Calculated properties

When half-Heusler TiPtGe (F-43m) (at 6 GPa) is calculated with DFT-PBEsol, the lowest zone-center optical phonon frequency (negative if imaginary) is 212.1 1/cm, the orientation-averaged linear thermal expansion coefficient αL(300 K) is 5.859 10⁻⁶/K, the Gruneisen gamma at room temperature is 1.514, the isobaric heat capacity at room temperature is 69.15 J/(mol K) and the entropy (298.15 K) is 87.51 J/(mol K).
When SrHgO2 (R-3m) is calculated with PET-OMAD-S (machine-learned potential), the lowest zone-center optical phonon frequency (negative if imaginary) is 92.24 1/cm, the orientation-averaged linear thermal expansion coefficient αL(300 K) is 9.877 10⁻⁶/K, the basal-plane linear expansion coefficient α⊥ at room temperature is 13.70 10⁻⁶/K, the linear thermal expansivity along c at room temperature is 2.236 10⁻⁶/K, the Gruneisen gamma at room temperature is 0.888 and the isobaric heat capacity at room temperature is 86.48 J/(mol K).